{"formula": "In2Pb3O5Se", "sg": "#123", "xc": "DFT-LDA", "frequency of the lowest Γ-point optical mode (negative values denote imaginary frequencies) [cm-1]": -170.2}
{"formula": "C10H7Sb3", "sg": "#2", "xc": "r2SCAN+D3(BJ)", "frequency of the lowest Γ-point optical mode (negative values denote imaginary frequencies) [cm-1]": 24.07}
{"formula": "Al3Cu2", "sg": "#164", "case": "+2.4% shear strain between [11-20] and [0001]", "xc": "PET-OMat-S (machine-learned potential)", "frequency of the lowest Γ-point optical mode (negative values denote imaginary frequencies) [cm-1]": 117.3}
{"formula": "ZrWS3Se", "sg": "P3m1", "xc": "optB88-vdW", "frequency of the lowest Γ-point optical mode (negative values denote imaginary frequencies) [cm-1]": 30.26}
{"formula": "AlIrRhTa", "sg": "#47", "xc": "r²SCAN", "frequency of the lowest Γ-point optical mode (negative values denote imaginary frequencies) [cm-1]": -49.67}